{"formula": "MgDy", "sg": "Pm-3m", "xc": "r²SCAN, Reuss's bound at 300 K", "Reuss bulk modulus K_R at 300 K (r2SCAN) [GPa]": 42.1}
{"formula": "FeCo4Ga", "sg": "C2/m", "xc": "r²SCAN, Reuss's bound at 300 K", "Reuss bulk modulus K_R at 300 K (r2SCAN) [GPa]": 172.3}